First-principles data

BaCO3 [Pmmn] by r2SCAN → net moment per formula unit 0.00 μB
Co₃Mn₃Ge₂Te₄ [P6̄m2, no. 187] by PBEsol (remark: the magnetic order is undecided) → magnetic moment per formula unit 1.79 μB
Tl₂CrF₆ [P3̄m1, no. 164] by HSE06 (remark: other calculations of this phase find no net moment) → net moment per formula unit 2.00 μB
Fe₇Sn [I4/mmm, no. 139] by MS0 (remark: another spin order may be lower) → net moment per formula unit 17.44 μB